magnesium beryllium chloride MgBe2Cl6 (C2/c), temperature: 300 by self-consistent phonons (a learned potential corrected by r2SCAN+rVV10, on DFT's structure as the potential relaxed it when warm) -> vibrational entropy at 300 K by SCPH in a potential corrected to r2SCAN 237.6 J/(mol K), temperature from which it is stable by SCPH in a potential corrected to r2SCAN 0.0 K, anharmonicity σ, without zero-point motion, at 300 K by SCPH in a potential corrected to r2SCAN 0.26
beta-BaZn2P2, temperature: 300 by self-consistent phonons (a learned potential corrected by r2SCAN, on DFT's structure as the potential relaxed it when warm) -> vibrational entropy at 300 K by SCPH in a potential corrected to r2SCAN 177.5 J/(mol K), temperature from which it is stable by SCPH in a potential corrected to r2SCAN 0.0 K